Calculated properties

compound & symmetry & case & method & result \\
\hline
Ta$_2$VC$_2$ & C2/m & - & DFT-r2SCAN & formation energy -0.65 eV atom⁻¹ \\
FeAmO$_3$ & Pnma & - & r2SCAN+U & Fe 3d PDOS per atom integrated over occupied states 5.7; mean energy of the filled iron 3d states measured from the valence band edge -6.88 eV; Am 6d PDOS per atom integrated over occupied states 1.2; mean energy of the filled americium 6d states measured from the valence band edge -4.70 eV; Am 5f PDOS per atom integrated over occupied states 6.2; mean energy of the filled americium 5f states measured from the valence band edge -0.91 eV \\
CoPS & P213 & - & DFT-r2SCAN & C$_{11}$ 396 GPa; C$_{12}$ 40.3 GPa; C$_{44}$ 118 GPa \\
AgAl$_5$Te$_8$ & P$\bar{4}$2m & electron transport & r2SCAN + SOC & (PF/τ)_max (300 K) 14 ×10¹⁰ W/(m K² s); (PF/τ)_max (600 K) 42 ×10¹⁰ W/(m K² s); (PF/τ)_max (900 K) 74 ×10¹⁰ W/(m K² s) \\
HfZr$_2$P$_2$ & P4/mbm & - & DFT-r2SCAN & ε$_2$ at 3 eV excluding the intraband (Drude) term 14; ε$_2$ at 5 eV excluding the intraband (Drude) term 10 \\
LiAlP$_2$S$_6$ & P$\bar{3}$1c & (0001) surface plane & r2SCAN+rVV10 & valence band maximum below the vacuum level 6.75 eV \\
Zr$_6$Pt$_7$Al$_{16}$ & Fm$\bar{3}$m & - & DFT-r2SCAN & C$_{11}$ 262 GPa; C$_{12}$ 107 GPa; C$_{44}$ 106 GPa \\
In$_4$S$_3$ & C2/m & temperature: 600, bands: hse06, doping: 19 & Boltzmann transport at a constant relaxation time (r2SCAN's bands fitted to HSE06's, with spin-orbit coupling) & Seebeck coefficient at 600 K and a hole concentration of 10¹⁹ cm⁻³ in the constant relaxation time approximation 351 μV/K; hole inertial (conductivity) effective mass at 600 K for p = 10¹⁹ cm⁻³ 0.87 m_e; p-type complexity factor N$_v$*K* at 600 K and p = 10¹⁹ cm⁻³ 0.8; maximum p-type power factor at 600 K (τ = 10 fs) 7.7 μW/(cm K²); best-axis power factor S²σ at optimal hole doping at 600 K for a relaxation time of 10 fs 10.1 μW/(cm K²); ratio of the maximum p-type power factor along the best axis to the worst-axis power factor at the same carrier concentration and 600 K 2.1 \\
HfNi$_5$P$_2$ & Immm & - & DFT-r2SCAN & ε$_2$ at 3 eV excluding the intraband (Drude) term 11; ε$_2$ at 5 eV excluding the intraband (Drude) term 7.3 \\
Hf5C4N & Immm & - & DFT-r2SCAN & shear modulus of elasticity 205 GPa; E 484 GPa; transverse contraction ratio 0.18; density 12.9 g/cm3; inverse volume compressibility 253 GPa; universal anisotropy index (5G_V/G$_R$ + K$_V$/K$_R$ − 6) 0.01 \\
BiSn$_4$Te$_5$ & I4/m & - & r2SCAN+rVV10 & spectral position of the reflectivity minimum 500 nm; reflectivity at the dip 70 % \\
CuAg$_2$Au & P4/nmm & - & DFT-r2SCAN & density of states at the Fermi energy including spin-orbit interaction 0.28 per eV per atom \\